Simulation summary

## magnesium hexafluorosilicate (MgSiF6) in R-3, T = 300 K
r2SCAN results
median mean free path of heat-carrying phonons: 29 nm
median v_g of heat-carrying phonons: 3.2 km/s
median lifetime of the phonons responsible for heat conduction: 7.7 ps

## Li8NbO6 in P-1, at 300 K
r2SCAN results
median mean free path of heat-carrying phonons: 19 nm
median v_g of heat-carrying phonons: 4.6 km/s
median lifetime of the phonons responsible for heat conduction: 3.6 ps

## Pt6Si5 in P21/m, at 300 K
r2SCAN results
median mean free path of heat-carrying phonons: 33 nm
median v_g of heat-carrying phonons: 2.1 km/s
median lifetime of the phonons responsible for heat conduction: 14 ps

## Nb2NiSe2S4 in C2/m, at 600 K
r2SCAN+rVV10 results
median mean free path of heat-carrying phonons: 39 nm
median v_g of heat-carrying phonons: 2.9 km/s
median lifetime of the phonons responsible for heat conduction: 11 ps

## vanadium tetraphosphide (VP4) in C2/c, T = 600 K
r2SCAN results
median mean free path of heat-carrying phonons: 29 nm
median v_g of heat-carrying phonons: 4.1 km/s
median lifetime of the phonons responsible for heat conduction: 6.7 ps

## Ba2IrTaO6 in Fm-3m, T = 300 K
r2SCAN results
median mean free path of heat-carrying phonons: 28 nm
median v_g of heat-carrying phonons: 2.8 km/s
median lifetime of the phonons responsible for heat conduction: 10 ps

## magnesium tetraphosphide (MgP4) in P21/c, T = 300 K
r2SCAN results
median mean free path of heat-carrying phonons: 49 nm
median v_g of heat-carrying phonons: 3.4 km/s
median lifetime of the phonons responsible for heat conduction: 13 ps

## ZnNi2IrO6 in R3, T = 300 K
r2SCAN+U results
median mean free path of heat-carrying phonons: 52 nm
median v_g of heat-carrying phonons: 3.0 km/s
median lifetime of the phonons responsible for heat conduction: 15 ps

## Ca3As2P in P-62m, at 600 K
r2SCAN+rVV10 results
median mean free path of heat-carrying phonons: 20 nm
median v_g of heat-carrying phonons: 3.0 km/s
median lifetime of the phonons responsible for heat conduction: 6.2 ps

## Zn3WN4 in Pmn21, at 300 K
r2SCAN results
median mean free path of heat-carrying phonons: 210 nm
median v_g of heat-carrying phonons: 2.8 km/s
median lifetime of the phonons responsible for heat conduction: 59 ps

## Zr3O in P6322, T = 600 K
r2SCAN results
median mean free path of heat-carrying phonons: 16 nm
median v_g of heat-carrying phonons: 2.5 km/s
median lifetime of the phonons responsible for heat conduction: 7.6 ps

## BaPt2S3 in P41212, T = 300 K
r2SCAN results
median mean free path of heat-carrying phonons: 7.8 nm
median v_g of heat-carrying phonons: 1.4 km/s
median lifetime of the phonons responsible for heat conduction: 4.9 ps

## GdGaGe2O7 in P21/c, T = 300 K
r2SCAN results
median mean free path of heat-carrying phonons: 48 nm
median v_g of heat-carrying phonons: 3.0 km/s
median lifetime of the phonons responsible for heat conduction: 12 ps

## rubidium calcium bromide (RbCaBr3) in Pnma, T = 300 K
r2SCAN+rVV10 results
median mean free path of heat-carrying phonons: 2.9 nm
median v_g of heat-carrying phonons: 1.7 km/s
median lifetime of the phonons responsible for heat conduction: 1.3 ps

## ZnIn2Te2Se2 in C2, T = 300 K
r2SCAN+rVV10 results
median mean free path of heat-carrying phonons: 66 nm
median v_g of heat-carrying phonons: 1.6 km/s
median lifetime of the phonons responsible for heat conduction: 36 ps

## NiP2O7 in P21, T = 600 K
r2SCAN+U results
median mean free path of heat-carrying phonons: 7.1 nm
median v_g of heat-carrying phonons: 3.3 km/s
median lifetime of the phonons responsible for heat conduction: 2.0 ps